According to PET-OMat-S (machine-learned potential), BaRhCoP2 (I-4m2) has a volume of the conventional unit cell of 191.6 Å³ and a number of formula units Z of 2. According to MACE-MPA-0 (machine-learned potential), In4GaB2As7 (Imm2) has a volume of the conventional unit cell of 670.0 Å³ and a number of formula units Z of 2. According to r²SCAN, at 300 K with vibrations, GaTi2N MAX phase has a volume of the conventional unit cell of 104.2 Å³ and a number of atoms in the cell of 8. According to vdW-DF3-opt2, InSb2Te4 (R-3m) has a volume of the conventional unit cell (hexagonal axes, 21 atoms) of 664.4 Å³ and a volume per atom of 31.64 Å³.